DFT results

r2SCAN with independent particles and HSE06's gap, at long wavelengths predicts that Sr<sub>9</sub>Lu<sub>3</sub>ScGa<sub>2</sub>O<sub>18</sub> (space group #165) (gap: HSE06, wavelength: 589, thickness: 500) has a long-wavelength refractive index (IPA) of 1.91 and a static birefringence Δn (IPA) of 0.067.